First-principles data

Crystal & Symmetry & Functional & Result \\
\hline
Pb$_{7}$O$_{4}$(BO$_{3}$)Br$_{3}$ & C2/c, no. 15 & AM05 & unit cell volume (144 atoms) 3182 Å³ \\
VPO$_{5}$ & C2/c, no. 15 & LAK & unit cell volume (28 atoms) 313.8 Å³ \\
BaBiO2Br & I4mm & BLYP & volume of the unit cell (10 atoms) 260.6 Å³; volume per atom 26.06 Å³ \\
CoPt$_{2}$Ni$_{8}$ & C2/m, no. 12 & DFT (PBEsol) & volume of the unit cell 249.6 Å³; number of formula units Z 2; volume per atom 11.34 Å³ \\